First-principles data

tetragonal MnCo2Ga3 [P4/mmm] ((110) in-plane biaxial strain of -2.4%) was studied in PET-OMat-S (machine-learned potential) (remark: without LO-TO splitting), where its highest zone-center phonon frequency equals 265 cm⁻¹.
Within HSE06 hybrid DFT, rhombohedral Zr2Co3Al [R-3m] is found to have a lowest optical phonon at the zone centre (negative if imaginary) of 95.01 cm⁻¹.
Holes in the valence band of monoclinic YTiO3F [C2/m] was studied in HSE06 with spin–orbit coupling, where its Seebeck coefficient at 900 K (doping 1e+18 per cm³) equals 864 μV/K, its Seebeck coefficient at 900 K (doping 1e+19 per cm³) equals 666 μV/K, its Seebeck coefficient at 900 K (doping 1e+20 per cm³) equals 468 μV/K and its Seebeck coefficient at 900 K (doping 1e+21 per cm³) equals 269 μV/K.
KSmTe2 [R-3m] was studied in r2SCAN with spin–orbit coupling, where its undoped Seebeck coefficient (600 K) equals 5 μV/K and its undoped Seebeck coefficient (900 K) equals -87 μV/K.